Computed values

ZnRh₂Se₄ (space group Fd3̄m, cubic), Se-on-Zn antisite, in the growth that favours it most / r2SCAN with HSE06 band edges (remark: further charges may be stable) / formation energy ΔEf with the Fermi level at the center of the bandgap 1.59 eV
Ti₂Fe₃Pt₃ (space group Pmmm, orthorhombic) / DFT (r2SCAN) (remark: doubtful) / magnetization M 0.71 μB/atom